Calculated properties

Formula, Symmetry, System, Functional, Remark, Result
orthorhombic ordered Ta0.625Nb0.375N, "Amm2, no. 38", -, DFT (LDA), -, theoretical band-gap energy 0.00 eV
hexagonal HoMnO3, "P6_3cm, no. 185", -, r²SCAN+U, -, Weiss temperature neglecting the 4f magnetic moments -118 K
trigonal AlSiO3, "P-31m, no. 162", -2% uniaxial strain along [1-100], DFT-r2SCAN, -, theoretical E_g (direct) 6.223 eV
monoclinic SrFeP2O7, "P2_1/c, no. 14", -, r²SCAN+U, -, density 3.73 g/cm^3; signed distance to the hull of all other phases (positive above) -6 meV atom⁻¹
orthorhombic TiSn7O16, "Immm, no. 71", "N_O, site 8l at 0 0.19 0.12", r²SCAN with HSE06 band edges, further charges may be stable, "E_ZPL (hole capture, initial charge -1) 2.14 eV; lattice reorganization energy λ (h⁺ capture, initial q = -1) 1.07 eV; mean phonon energy ħω for hole capture at q = -1 60 meV; lower bound on the Huang–Rhys factor S for hole capture in charge state -1 17.8; classical NMP hole-capture barrier (initial charge state -1) 0.26 eV; PL peak position for radiative hole capture by the -1 charge state 1.07 eV"
P63/mmc NbSe2(0001) on Cmcm CrB(010), -, -, r²SCAN+rVV10, -, work of separation (WoS) 2.42 J/m^2; shortest film–substrate distance 2.37 angstrom; ΔΦ (film relative to the substrate) 1.47 eV
monoclinic Li3Cr2TiSe6, "C2/m, no. 12", -, DFT-r2SCAN, -, E_VBM − E_VBM(opposite spin) 0.74 eV; absolute difference between majority- and minority-spin CBM energies 0.25 eV
orthorhombic ZnNiMnO(PO4)2, "Pnma, no. 62", -, DFT-HSE06, -, theoretical direct gap E_g^dir 2.66 eV
orthorhombic V2WSi6, "C222, no. 21", -, DFT-r2SCAN, -, length of lattice vector a 4.580 angstrom; b 7.906 angstrom; unit cell dimension c 6.368 angstrom; density 6.542 g/cm^3; mean nearest-neighbour distance 2.475 angstrom
LiZrPt, Cmcm, -, DFT-r2SCAN, -, DOS at the Fermi level (SOC included) 0.55 per eV per atom; cohesive energy with SOC 4.91 eV atom⁻¹
1T-TaS2, -, -, r²SCAN+rVV10, -, theoretical band-gap energy 0.00 eV
tetragonal Co6RhPt, "P4/mmm, no. 123", -, "PBEsol+DMFT at 600 K with a fixed double counting, paramagnetic", -, PM-state E_gap (DMFT) 0.0 eV; mass enhancement m*/m from DFT+DMFT 2.30; Sommerfeld coefficient γ per formula unit from DMFT 114.3 mJ/(mol K²); largest equal-time local moment along one axis in DMFT 1.70 μB; maximum persistent local magnetic moment along one axis in the paramagnetic state (DMFT) 0.95 μB